Simulation summary

1. LiBaErS3 [Cmcm]: r²SCAN enthalpy of formation -2.3 eV per atom
2. O3-NaRhO2 [R-3m], holes: r²SCAN + spin-orbit coupling (remark: The undoped crystal's own electrons and holes change the coefficient by 10 μV/K or more up to 10¹⁸ per cm³ at 900 K, and the second set's often at heavier doping and lower temperature too. Those values hang on the gap, and on giving electrons and holes the same relaxation time. r2SCAN usually makes a gap too narrow. HSE06 gives these bands a gap of 3.22 eV; The holes are so heavy that they may hop rather than move in bands, which the calculation assumes) Seebeck coefficient at 300 K and a carrier concentration of 1e+18 cm⁻³ 823 μV/K, Seebeck coefficient at 300 K and a carrier concentration of 1e+19 cm⁻³ 624 μV/K, Seebeck coefficient at 300 K and a carrier concentration of 1e+20 cm⁻³ 426 μV/K, Seebeck coefficient at 300 K and a carrier concentration of 1e+21 cm⁻³ 229 μV/K
3. Y3GaN [Pm-3m], neutral Y vacancy, 40-atom cell: HSE DOS within ~0.4 eV of EF 0.297 states/eV per atom
4. Ga3AlP4 [I-42m], interstitial Ga, in the growth that favours it most: r²SCAN with HSE06 band edges formation energy (EF = Eg/2) 3.28 eV
5. CeAgAsO [P4/nmm]: r²SCAN electric field gradient Vzz at Ag 0.13 ×10²¹ V/m², silver electric field gradient (EFG) asymmetry parameter 0.00, electric field gradient Vzz at As 5.40 ×10²¹ V/m², arsenic electric field gradient (EFG) asymmetry parameter 0.00, abs(CQ) for As 40.6 MHz, As NQR frequency ν_NQR (highest line) 20.3 MHz
6. Sc5Ni2PtIn2 [P4/mbm]: r²SCAN CIE L* 76, CIE a* 3, yellowness (b*) -1, chroma in the CIE L*a*b* colour space 3
7. Mg2TiSiN4 [Pmn2_1], 300 K: r²SCAN lattice thermal conductivity along the a axis within a single 100 nm grain 24 W m⁻¹ K⁻¹, lattice thermal conductivity along the b axis within a single 100 nm grain 17 W m⁻¹ K⁻¹, lattice contribution to the thermal conductivity along c within one grain of size 100 nm 25 W m⁻¹ K⁻¹
8. Rh3IrPt4 [C2/m]: r²SCAN DOS at the Fermi level 1.51 per eV per atom
9. Ca6MnN5 [P6_3/mcm]: r²SCAN average electron effective mass 3.30 m_0
10. Sc3Mg2Pd3 [Immm]: r²SCAN electric field gradient Vzz at Mg -0.77 ×10²¹ V/m², magnesium electric field gradient (EFG) asymmetry parameter 0.46, abs(CQ) for Mg 3.70 MHz, Mg NQR frequency ν_NQR (highest line) 1.07 MHz
11. Ca2Zn3Al [Fmmm]: r²SCAN Zn 3d PDOS per atom integrated over occupied states 10, occupied Zn 3d band center relative to the Fermi level -7.22 eV, Al 3p PDOS per atom integrated over occupied states 3.5, occupied Al 3p band center relative to the Fermi level -1.77 eV
12. eta-Mo3Mn3C: r²SCAN stiffness matrix element C11 358 GPa, stiffness matrix element C12 94.6 GPa, stiffness matrix element C44 120 GPa
13. BaCuGa2 [R-3m]: PET-OMat-S (machine-learned potential) C44 22.61 GPa, Hill-averaged Poisson ratio 0.273, polycrystalline P-wave velocity 3.544 km s⁻¹, transverse wave speed cT in a polycrystalline solid 1.979 km s⁻¹, ΘD (elastic) 226.5 K
14. FrCeCdTe3 [Cmcm]: r²SCAN+rVV10 E_above_hull 0.0 meV per atom, calculated density 5.99 g/cm³, formation enthalpy with spin-orbit coupling -1.296 eV per atom
15. MgPdInSn [P3m1]: r²SCAN abs(CQ) for Pd 27.4 MHz, Pd NQR frequency ν_NQR (highest line) 8.22 MHz, electric field gradient Vzz at In -19.5 ×10²¹ V/m², indium electric field gradient (EFG) asymmetry parameter 0.00, abs(CQ) for In 364 MHz, In NQR frequency ν_NQR (highest line) 60.7 MHz
16. Ca13Mg2 [P-1]: r²SCAN stiffness matrix element C45 1.3 GPa, stiffness matrix element C46 2.7 GPa, stiffness matrix element C56 -0.8 GPa
17. La3Rh9Sn3Si2 [P-62m]: r²SCAN real permittivity ε′ at 633 nm 0.83, imaginary relative permittivity (2nk) at 633 nm 19
18. Cs2GeF2Cl4 [I4/mmm], under 1 GPa pressure: r²SCAN+D3(BJ) orientationally averaged electronic relative permittivity εr,∞ 2.625, long-wavelength index of refraction (isotropic average) 1.620, refractive index difference ne − no -0.063
19. ScPt2Sn [Cmcm]: GGA-PBEsol polycrystalline shear modulus in the Voigt-Reuss-Hill approximation 46.45 GPa, modulus of elasticity (Hill average) 125.8 GPa, Hill-averaged Poisson ratio 0.354, polycrystalline P-wave velocity 4.034 km s⁻¹, transverse wave speed cT in a polycrystalline solid 1.918 km s⁻¹, ΘD (elastic) 244.2 K
20. V6CoPd [P4/mmm]: r²SCAN net spin moment 0.1 μB per atom
21. MgHg3S3Se [R3m]: PET-OMAD-S (machine-learned potential) average volume per atom 25 Å³ per atom
22. HgInAsSe [R3m], F-on-Se substitution: r²SCAN+rVV10 with HSE06 band edges (0/+) CTL above the VBM 0.20 eV, donor ionization energy (0/+) 0.00 eV
23. GaAs0.125P0.4375Sb0.4375/CdS on InP(110): HSE06 + spin-orbit coupling valence band offset Ev(GaAs0.125P0.4375Sb0.4375) − Ev(CdS) 1.689 eV, computed Eg(GaAs0.125P0.4375Sb0.4375) 0.840 eV, computed Eg(CdS) 2.087 eV
24. In7Sn2 [P-31m], -0.8% biaxial strain parallel to (11-20): HSE12s E(ε) − E(0) 0.697 meV per atom, direction-averaged in-plane stress σip (positive for tension) -0.636 GPa
25. rutile germanium dioxide [P4_2/mnm], As-vacancy pair (As_Ge–V_Ge): r²SCAN (remark: As_Ge–v_Ge can rearrange into a lower defect) lowest energy found at a separation of 4.41 Å relative to the nearest-neighbor pair (charge state -3) 1.02 eV
26. RbGdCuS3 [Cmcm]: r²SCAN+rVV10 occupied Cu 3d band center relative to the Fermi level -2.57 eV, S 3p PDOS per atom integrated over occupied states 4.8, occupied S 3p band center relative to the Fermi level -2.23 eV
27. Mg2GeO4 (magnesium orthogermanate) [Imma]: r²SCAN+D3(BJ) min. optical phonon freq. at Γ (imag. as negative) 161.3 cm⁻¹, orientationally averaged electronic relative permittivity εr,∞ 3.155, long-wavelength index of refraction (isotropic average) 1.776; vs experiment: Mg2GeO4 (spinel, Fd-3m): refractive index = 1.768 (at 589 nm)
28. V6WMn2 [C2/m]: r²SCAN DOS at the Fermi level 0.74 per eV per atom
29. FePO4·H2O [C2/c]: r²SCAN+U shifted to the HSE06 gap refractive index n for 589 nm light polarised at 53° to the c axis 1.72, refractive index for 589 nm light polarised parallel to the b-axis 1.82, n (λ = 589 nm, E at 28° to a) 1.95
30. delta-Pd2Al3: HSE computed band gap 0.0 eV
31. RbBCl4 [P-42_1c]: r²SCAN+rVV10 minimum boron–chlorine bond distance d_min 1.86 Å, minimum rubidium–chlorine bond distance d_min 3.38 Å
32. C9H7As3 [P-1]: DD-PBE0 computed direct band gap 1.804 eV